| compound | theory | remark | result |
|---|---|---|---|
| a-HfO$_{2}$ with a crystalline Ir$_{3}$Zr metal gate | r²SCAN | a learned potential made the glass; this method failed its lab check | eWF 4.530 eV |
| a-Al$_{2}$O$_{3}$ with a Pt$_{3}$Lu metal gate | r²SCAN | a learned potential made the glass; this method failed a lab check: effective work function on HfO₂ | eWF 4.64 eV |
| a-SiO$_{2}$ with an AgPt metal gate | r²SCAN | a learned potential made the glass | eWF 4.074 eV; work function of the metal surface exposed by separating the interface 4.247 eV; ideal work of separation with unrelaxed surfaces 0.291 J m-2 |